Q: What does r²SCAN give for ordered Ta2.5Nb2.5Rh (space group C2/m)?
A: The unit cell volume is 413.5 Å³ and the number of atoms in the cell is 24.

Task: estimate the r²SCAN result for Y3Al2 (space group P4/mbm).
Answer: unit cell volume 268.6 Å³, number of atoms in the cell 10 and volume per atom 26.86 Å³

Task: estimate the PET-OMAD-S (machine-learned potential) result for HfSiO4 (space group I41/amd).
Answer: unit cell volume 257.2 Å³ and number of atoms in the cell 24

Q: What does r²SCAN+rVV10 give for GeO (space group P4/nmm)?
A: The unit cell volume is 54.36 Å³ and the number of atoms in the cell is 4.